DFT results

We ran r2SCAN meta-GGA on GaCoHf<sub>4</sub> in F-43m, #216 and found that its photon-energy span of the hyperbolic band is 0.00 eV, its CIELAB chroma C*<sub>ab</sub> is 4, its L* value is 76.8, its a* is 2, its colour coordinate b* is -3 and its lowest plasma energy E<sub>p</sub> over electric-field directions is 1.45 eV.